## FrCeZnSe3 (Cmcm)
r2SCAN+rVV10 results
shortest Zn–Se distance: 2.43 Å
shortest Ce–Se distance: 2.95 Å
shortest Fr–Se distance: 3.69 Å

## Ti45Ta23B32 amorphous alloy
r²SCAN results
remark: a learned potential made the glass; this method failed its lab check
total thermal conductivity at 100 K: 1.62 W m-1 K-1
total thermal conductivity at 150 K: 2.33 W m-1 K-1
total thermal conductivity at 200 K: 3.00 W m-1 K-1
total thermal conductivity at 250 K: 3.67 W m-1 K-1
total thermal conductivity at 400 K: 5.65 W m-1 K-1
total thermal conductivity at 500 K: 6.99 W m-1 K-1

## 4H-SiC, complex of interstitial nitrogen and interstitial nitrogen (N_i–N_i)
r²SCAN results
remark: the host may rearrange around N_i–N_i(+2)
metastable transition level ε(2+/1+) measured from the VBM: 1.55 eV

## Li2Fe3N3 (Cm), double counting: fixed, bands: pbesol, kelvin: 600
PBEsol+DMFT at 600 K with a fixed double counting, paramagnetic results
Eg (DMFT, paramagnetic): 0.0 eV
maximum single-axis long-lived local moment of the paramagnetic phase from DMFT: 2.69 μB
largest DMFT instantaneous local moment m_inst along the spin quantisation axis: 2.98 μB

## K3Sr2MoO6 (C2/m)
HSE results
max abs(m) in Mo atomic spheres: 0.53 μB

## CePdSb (P63/mmc), (10-12) slab
r²SCAN results
vacuum work function: 3.29 eV

## CsRuHBr6 (P-1)
r2SCAN+rVV10 results
energy above the convex hull: 51 meV per atom
cohesive energy per atom: 2.79 eV atom⁻¹
crystal density: 4.42 g/cm³

## TbN (Fm-3m), at 300 K
r²SCAN results
cubic force at classical thermal amplitudes (% of harmonic): 12
percentage share of four-phonon interactions in the scattering of heat-conducting phonons: 14
percentage of lattice thermal conductivity from wave-like tunnelling: 1

## LaRhH2 (P4/mmm)
r²SCAN results
ε1 at 633 nm: -1.7
imaginary dielectric function ε2(633 nm): 12

## Ca2BN2H (Pnma), at 600 K
r²SCAN results
lattice thermal conductivity κL in the a direction: 1.8 W m-1 K-1
lattice thermal conductivity along the b axis: 3.4 W m-1 K-1
lattice part of the thermal conductivity along c: 1.4 W m-1 K-1

## Cu2Cd3O5 (C2/c), start: r²SCAN+U
G0W0@r2SCAN+U results
CBM exchange splitting (G0W0, r²SCAN+U starting point): 0.20 eV
VBM spin splitting from G0W0 with an r2SCAN+U starting point: 0.77 eV

## Tl2GeAs2S6 (P-3)
r2SCAN+rVV10 results
electron effective mass m*: 0.38 m_e

## K3MnF6 (P21/c)
r2SCAN+U results
C11: 45.6 GPa
C12: 37.2 GPa
C13: 33.5 GPa
C22: 51.0 GPa
C23: 31.4 GPa
C33: 62.2 GPa

## calcite (CaCO3)
r²SCAN results
αe: 6.42
Fröhlich coupling constant α for holes: 8.87
averaged LO-phonon energy ELO: 50 meV

## BaHSBr (P63mc), on the lattice of BaHSI
r2SCAN+D3(BJ)-ATM results
calculated lowest direct bandgap: 4.434 eV

## SrNb2O3(PO4)2 (R-3m)
r²SCAN results
remark: has imaginary modes; without LO-TO splitting
highest optical phonon frequency at Γ: 1199 cm⁻¹

## Ga4N3As (P3m1), +3% biaxial strain in the (10-10) plane
r²SCAN results
near-Fermi-level density of states (DOS, window half-width ≈ 0.2 eV): 0.087 states/eV per atom
average in-plane stress (tensile positive): 7.369 GPa

## V0.75Fe1.25O3 (R-3c), chemically disordered alloy
r2SCAN+U results
average nearest-neighbor distance d(V–O): 2.02 Å
average nearest-neighbor distance d(Fe–O): 2.04 Å

## delafossite PdCrO2
GGA-PBE results
C33: 472 GPa
C44: 48.7 GPa
C66: 61.2 GPa

## CaTiSeO6 (P312)
SevenNet-l3i5 (machine-learned potential) results
lowest zone-center optical phonon frequency (negative if imaginary): 107.3 cm⁻¹

## SrAu4In4 (P42/nmc)
r²SCAN results
plasma frequency ωp: 4.83 eV
√⟨v_F²⟩: 7.64 ×10⁵ m/s
λ × ρ0: 17.2 ×10⁻¹⁶ Ω m²
minimum plasma energy ħω_p: 4.09 eV
max. plasma freq.: 5.15 eV
ρ × λ (best axis): 15.3 ×10⁻¹⁶ Ω m²

## C8H8Cu2N8 (P21/c), (010) slab, top layer H, then H, from the bulk band edges
HSE results
valence band maximum below the vacuum level: 4.31 eV

## Mg5TeSe4 (P3m1)
r2SCAN+rVV10 results
ratio of bulk modulus to shear modulus: 3.02
speed of sound (longitudinal): 4.47 km/s
shear wave velocity: 2.14 km/s
average elastic wave velocity vm: 2.41 km/s
Debye temp.: 238 K
glass limit of κ_lat: 0.54 W m-1 K-1

## Au2Cu8Ge (C2/m)
r²SCAN results
minimum nearest-neighbour distance: 2.518 Å